Compound & Method & Result \\
\hline
P21 HfZrO4(001) [ferroelectric hafnia (100)] on I41/a CaWO4(001) & r2SCAN+rVV10 with HSE06 band edges & VBO (HfZrO$_4$ − CaWO$_4$) 0.303 eV; CBO (HfZrO$_4$ − CaWO$_4$) 0.442 eV \\
hexagonal GaN(11-20) deposited on monoclinic Y$_2$MoO$_6$(010), coincidence cell 2 & r2SCAN+rVV10 with HSE06 band edges & VBO (GaN − Y$_2$MoO$_6$) 1.28 eV; CBO (GaN − Y$_2$MoO$_6$) 1.15 eV \\